Simulation summary

amorphous Hf52Ta48 oxide was studied in r²SCAN+rVV10 (remark: a learned potential made the glass), where its amorphous limit of thermal conductivity (Cahill–Pohl) at 300 K equals 0.87 W/m·K, its high-T Cahill-Watson-Pohl minimum thermal conductivity equals 0.96 W/m·K, its longitudinal sound speed cL equals 4.54 km s⁻¹ and its transverse elastic wave velocity equals 2.41 km s⁻¹.
the Sr-Cu-Bi compound SrCuBi (space group P6_3/mmc, hexagonal) was studied in r²SCAN+rVV10 (remark: without LO-TO splitting), where its top zone-centre optical mode equals 165 1/cm.
Within r²SCAN with spin–orbit coupling, electrons in wurtzite InSb (space group P63mc) (remark: The undoped crystal's own electrons and holes change the coefficient by 10 μV/K or more up to 10¹⁸ per cm³ at 600 K and up to 10¹⁹ at 900 K, and the second set's often at heavier doping and lower temperature too. Those values hang on the gap, and on giving electrons and holes the same relaxation time. r2SCAN can close a real gap. HSE06 gives these bands a gap of 0.12 eV) is found to have a S (900 K, doping 1e+18 cm⁻³) of -111 μV/K and a S (900 K, doping 1e+19 cm⁻³) of -146 μV/K.
Within PET-OMat-S (machine-learned potential), CuGe (copper germanide) (space group P2_13, cubic) is found to have a formation enthalpy of 0.18 eV per atom.
AgBi2SbO6 (space group R3, rhombohedral) was studied in r2SCAN, where its high-frequency dielectric constant ε∞ equals 5.51, its ε_ion equals 25.4, its refraction index equals 2.35, its optical anisotropy Δn equals 0.086, its below-gap reflectance equals 0.162 and its electronic polarizability equals 21.1 Å³ per formula unit.
La2Au (space group P-3m1) was studied in PBEsol, where its formation enthalpy equals -0.34 eV per atom.
an AgAlSe2(101)/LiI(100) stack was studied in r²SCAN+rVV10 with HSE06 band edges, where its barrier height for holes going from AgAlSe2 to LiI equals 0.567 eV and its barrier height for electrons going from LiI to AgAlSe2 equals -2.08 eV.
trivanadium heptoxide (V3O7) (space group Pmmn, orthorhombic) was studied in r²SCAN+U+rVV10, where its mean V on-site force constant equals 593 N/m and its mean O on-site force constant equals 270 N/m.